DFT results

chalcopyrite GaLiTe$_2$ (I$\bar{4}$2d, no. 122) by CHGNet 0.3.0 (machine-learned potential) → unit cell volume (Z = 4) 483.4 Å³
intermetallic Cr$_2$Zn (Cmme, no. 67) by DFT-r2SCAN → unit cell volume (12 atoms) 162.0 Å³
barium zinc antimonide (BaZnSb$_2$) (P2$_1$/m, no. 11) by r2SCAN+rVV10 → unit cell volume 239.8 Å³, number of atoms in the cell 8, volume per atom 29.98 Å³
cobalt gold nitride (Co3AuN) (Pm-3m, #221) by OFR2 → unit cell volume (5 atoms) 54.59 Å³
Li2BiNbO6 (R3) by MACE-MPA-0 (machine-learned potential) → unit cell volume (hexagonal axes, 30 atoms) 373.3 Å³
intermetallic WCo$_4$ (I4/m, no. 87) by DFT-PBEsol → unit cell volume (10 atoms) 111.2 Å³, volume per atom 11.12 Å³
calcium zinc tin oxide (Ca$_2$ZnSnO$_5$) (Cmc2$_1$, no. 36) by DFT-r2SCAN → unit cell volume 454.3 Å³, number of atoms in the cell 36
CoNiAl2 (P2/m) by DFT-PBE → unit cell volume 142.4 Å³, number of atoms in the cell 12
NbW (I41/amd) by PET-OMat-S (machine-learned potential) → unit cell volume 273.4 Å³, number of atoms in the cell 16
NbTaAsP (Imm2, no. 44) by PET-OMat-S (machine-learned potential) → unit cell volume 134.9 Å³, number of formula units Z 2
rhenium osmium carbide (ReOsC) (P6$_3$mc, no. 186) by rev-vdW-DF2 → unit cell volume (6 atoms) 69.06 Å³
lutetium magnesium sulfide (LuMg$_2$S$_3$) (P$\bar{3}$m1, no. 164) by r2SCAN+rVV10 → unit cell volume 108.2 Å³, number of atoms in the cell 6